Computed values

| Crystal | Symmetry | Case | Theory | Result |
|---|---|---|---|---|
| InCrSbO6 | P42nm | at 600 K | r2SCAN+U | lattice heat conductivity 6.2 W/(m K); kL (no isotope scattering) 6.2 W/(m K); phonon thermal conductivity κph in grains of size 100 nm 4.8 W/(m K); phonon thermal diffusivity 1.8 mm²/s; volumetric heat capacity at constant volume 3.38 MJ/(m³ K); heat-capacity-weighted mean anharmonic linewidth relative to frequency (%) 3.4 |
| tetragonal LiPSe4Zn | I-4, no. 82 | temp. 300 K | r2SCAN+rVV10 | lattice contribution to the thermal conductivity parallel to a 2.4 W/(m K); κ_lat (b axis) 2.4 W/(m K); LTC along the c-axis 3.0 W/(m K) |
| orthorhombic S4SnSr2 | Ama2, no. 40 | temp. 300 K | r2SCAN+rVV10 | lattice contribution to the thermal conductivity parallel to a 0.67 W/(m K); κ_lat (b axis) 0.60 W/(m K); LTC along the c-axis 0.79 W/(m K) |
| orthorhombic Ca2N5NbW | Cmc2_1, no. 36 | temp. 600 K | DFT-r2SCAN | lattice contribution to the thermal conductivity parallel to a 4.5 W/(m K); κ_lat (b axis) 1.4 W/(m K); LTC along the c-axis 1.7 W/(m K) |
| monoclinic BaGa2Ge2O8 | P2_1/c, no. 14 | temp. 300 K | DFT-r2SCAN | lattice heat conductivity 2.4 W/(m K); kL (no isotope scattering) 2.4 W/(m K); phonon thermal conductivity κph in grains of size 100 nm 1.7 W/(m K); phonon thermal diffusivity 1.2 mm²/s; volumetric heat capacity at constant volume 1.94 MJ/(m³ K); heat-capacity-weighted mean anharmonic linewidth relative to frequency (%) 2.0 |
| Mg6CoMnO8 | P4/mmm | at 300 K | r2SCAN+U | lattice heat conductivity 26 W/(m K); kL (no isotope scattering) 27 W/(m K); phonon thermal conductivity κph in grains of size 100 nm 12 W/(m K); phonon thermal diffusivity 7.7 mm²/s; volumetric heat capacity at constant volume 3.33 MJ/(m³ K); heat-capacity-weighted mean anharmonic linewidth relative to frequency (%) 1.1 |
| tetragonal IrO4Ta | I4_1md, no. 109 | temp. 600 K | DFT-r2SCAN | lattice heat conductivity 6.5 W/(m K); kL (no isotope scattering) 6.5 W/(m K); phonon thermal conductivity κph in grains of size 100 nm 4.5 W/(m K); phonon thermal diffusivity 2.0 mm²/s; volumetric heat capacity at constant volume 3.33 MJ/(m³ K); heat-capacity-weighted mean anharmonic linewidth relative to frequency (%) 2.8 |
| BaY2CuO5 | Pnma | at 600 K | DFT-r2SCAN | lattice heat conductivity 2.3 W/(m K); kL (no isotope scattering) 2.3 W/(m K); phonon thermal conductivity κph in grains of size 100 nm 1.9 W/(m K); phonon thermal diffusivity 0.78 mm²/s; volumetric heat capacity at constant volume 2.88 MJ/(m³ K); heat-capacity-weighted mean anharmonic linewidth relative to frequency (%) 5.0 |
| Be2TeSe | I-42d | at 600 K | DFT-r2SCAN | lattice heat conductivity 20 W/(m K); kL (no isotope scattering) 24 W/(m K); phonon thermal conductivity κph in grains of size 100 nm 10 W/(m K); phonon thermal diffusivity 10 mm²/s; volumetric heat capacity at constant volume 1.98 MJ/(m³ K); heat-capacity-weighted mean anharmonic linewidth relative to frequency (%) 0.90 |
| rhombohedral F3Ir | R-3c, no. 167 | temp. 600 K | DFT-r2SCAN | lattice contribution to the thermal conductivity parallel to a 9.8 W/(m K); κ_lat (b axis) 9.8 W/(m K); LTC along the c-axis 14 W/(m K) |
| orthorhombic CaGa2O4 | Pna2_1, no. 33 | temp. 600 K | DFT-r2SCAN | lattice heat conductivity 1.4 W/(m K); kL (no isotope scattering) 1.4 W/(m K); phonon thermal conductivity κph in grains of size 100 nm 1.3 W/(m K); phonon thermal diffusivity 0.48 mm²/s; volumetric heat capacity at constant volume 2.94 MJ/(m³ K); heat-capacity-weighted mean anharmonic linewidth relative to frequency (%) 5.5 |
| monoclinic CuO7P2Pb | P2_1/c, no. 14 | temp. 300 K | DFT-r2SCAN | lattice contribution to the thermal conductivity parallel to a 0.92 W/(m K); κ_lat (b axis) 1.7 W/(m K); LTC along the c-axis 1.4 W/(m K) |